DFT results

r2SCAN predicts that NiO2 (Pnnm) has a volume of 8.5 Å³/atom. rev-vdW-DF2 predicts that TlPO2F2 (P-1) has a volume of 17.4 Å³/atom. PBE predicts that the PbCdSSe(10-10) surface (P63mc) (3.6 Å film) has a surface energy of 0.22 J/m2. a learned potential, quasi-harmonic to first order, on a structure that the potential relaxed and DFT didn't predicts that Nd2Ni3As4 (P-4m2) has a mean linear thermal expansion at 300 K by a learned potential of 12.3 10⁻⁶/K, a mean linear thermal expansion from 300 to 1000 K by a learned potential of 12.8 10⁻⁶/K, a mean Grüneisen parameter at 300 K by a learned potential of 1.91, a thermal pressure coefficient at 300 K by a learned potential of 4.24 MPa/K, a thermal expansion along a at 300 K by a learned potential of 15.3 10⁻⁶/K and a thermal expansion along b at 300 K by a learned potential of 15.3 10⁻⁶/K.